{"compound": "AlSbO4", "space_group": "P21/c", "method": "r2SCAN", "absolute ratio of negative- to positive-Grüneisen mode contributions to thermal expansion at 300 K, calculated with r²SCAN [%]": 0.00, "r2SCAN full-QHA average linear CTE at 300 K [ppm/K]": 5.2}
{"compound": "monoclinic Li4Sr3Ge2N6", "space_group": "C2/m", "method": "r2SCAN", "absolute ratio of negative- to positive-Grüneisen mode contributions to thermal expansion at 300 K, calculated with r²SCAN [%]": 0.00, "r2SCAN full-QHA average linear CTE at 300 K [ppm/K]": 14.7, "relaxation strength for thermoelastic damping (TED) at 300 K from r2SCAN [parts per thousand]": 18.08}
{"compound": "monoclinic PtHfO4", "space_group": "P2/m", "method": "r2SCAN", "absolute ratio of negative- to positive-Grüneisen mode contributions to thermal expansion at 300 K, calculated with r²SCAN [%]": 16, "r2SCAN full-QHA average linear CTE at 300 K [ppm/K]": 3.4}
{"compound": "trigonal BaSr2MgSi2O8", "space_group": "P-3m1", "method": "r2SCAN", "absolute ratio of negative- to positive-Grüneisen mode contributions to thermal expansion at 300 K, calculated with r²SCAN [%]": 0.00, "r2SCAN full-QHA average linear CTE at 300 K [ppm/K]": 13.5, "abs(mean αL(300–1000 K) − 5 × 10⁻⁶/K) by r²SCAN [ppm/K]": 8.81}
{"compound": "hexagonal BaRh6B4", "space_group": "P6/mmm", "method": "r2SCAN", "absolute ratio of negative- to positive-Grüneisen mode contributions to thermal expansion at 300 K, calculated with r²SCAN [%]": 0.00, "r2SCAN full-QHA average linear CTE at 300 K [ppm/K]": 8.7}